We ran GW (G₀W₀@r2SCAN) on SnAl2O4 (space group Cmcm) and found that its computed band-gap energy is 2.9 eV. When strontium platinum boride (SrPt₆B₄) (space group P3̄m1) is calculated with r2SCAN (remark: metallic, and in good metals electrons carry most of the heat), the K/G is 6.06, the speed of sound (longitudinal) is 4.20 km/s, the transverse sound velocity is 1.54 km/s, the mean acoustic wave velocity is 1.75 km/s, the Θ_D is 208 K and the lower limit of lattice thermal conductivity is 0.65 W/(m K). We ran r2SCAN on Na₂S₂O₇ (space group P1̄) and found that its rms atomic displacement of sodium per Cartesian direction at 0 K is 0.072 Å, its rms atomic displacement of sulfur per Cartesian direction at 0 K is 0.047 Å and its rms atomic displacement of oxygen per Cartesian direction at 0 K is 0.067 Å. When Sc3Mg4Pd4 (space group Immm) is calculated with r2SCAN, the ε_2^inter(0.5 eV) is 108, the ε_2^inter(0.75 eV) is 67, the ε_2^inter(1 eV) is 43, the ε_2^inter(1.25 eV) is 29, the ε_2^inter(1.5 eV) is 17 and the ε_2^inter(2 eV) is 9.8.